AlCd2LiTe4 (I-42m)
functional: PBE0
volume of the unit cell: 521.0 Å³
number of formula units Z: 2

Fe10PtMn (P1)
functional: HSE12s
remark: doubtful: this method may have relaxed the cell to another structure than the given one
volume of the unit cell: 171.8 Å³
number of formula units Z: 1

MgZnTe2 (Pna21)
functional: HSE06
volume of the unit cell: 502.1 Å³
number of formula units Z: 4

Sc2AgAl (P4/mmm)
functional: HSE06
volume of the unit cell (Z = 1): 79.69 Å³

In2SeS (Pmn21)
functional: PBEsol+D3
volume of the unit cell (8 atoms): 192.0 Å³

BaSiO3 (P63/mmc)
functional: r2SCAN
volume of the unit cell: 129.0 Å³
number of atoms in the cell: 10
volume per atom: 12.90 Å³

Ca3S2BrCl (Cm)
functional: r2SCAN
volume of the unit cell (14 atoms): 384.4 Å³

Na2SiTeO6 (R3)
functional: r2SCAN
volume of the unit cell (hexagonal axes, Z = 3): 341.1 Å³
volume per atom: 11.37 Å³

Hg3MgS3Se (R3m)
functional: PBE
volume of the unit cell (hexagonal axes): 644.8 Å³
number of formula units Z: 3

MgZn2O3 (P3m1)
functional: SCAN+rVV10
volume of the unit cell (Z = 1): 70.22 Å³
volume per atom: 11.70 Å³

Zr3La5N8 (R-3m)
functional: r2SCAN
volume of the unit cell (hexagonal axes, 48 atoms): 746.9 Å³
volume per atom: 15.56 Å³

cubic TiBaO3
functional: PBE+U
volume of the unit cell (5 atoms): 65.91 Å³

LaNi3ZnAl (P2/m)
functional: PBEsol
volume of the unit cell (Z = 1): 91.15 Å³
volume per atom: 15.19 Å³

rock-salt PbSe
functional: r2SCAN
volume of the unit cell (Z = 4): 234.9 Å³

Zr4Se9S3 (Pm)
functional: r²SCAN+rVV10
volume of the unit cell: 369.6 Å³
number of atoms in the cell: 16
volume per atom: 23.10 Å³

CoRuHf4 (I422)
functional: optB88-vdW
volume of the unit cell: 225.2 Å³
number of atoms in the cell: 12

K5CuSb2 (R-3m)
functional: PET-OMat-S+D3(BJ) (machine-learned potential)
volume of the unit cell (hexagonal axes): 825.2 Å³
number of atoms in the cell: 24

SnCaBeSiP4 (I-4)
functional: PBEsol
volume of the unit cell: 349.0 Å³
number of formula units Z: 2

NbTaN2 (P-6m2)
functional: PBE
volume of the unit cell: 43.76 Å³
number of formula units Z: 1

BiTlCl6 (R-3m)
functional: r2SCAN
volume of the unit cell (hexagonal axes, 24 atoms): 795.1 Å³

ScBP2 (P-3m1)
functional: PET-OMat-S (machine-learned potential)
volume of the unit cell: 120.5 Å³
number of formula units Z: 2
volume per atom: 15.06 Å³

La2S3 (Pnma)
functional: vdW-DF3-opt2
volume of the unit cell (Z = 4): 491.6 Å³

AlCa3N3 (Cmcm)
functional: PBEsol
volume of the unit cell (Z = 4): 433.8 Å³

C14H20CuF12N2O2 (P2/c)
functional: LDA
volume of the unit cell (Z = 2): 906.9 Å³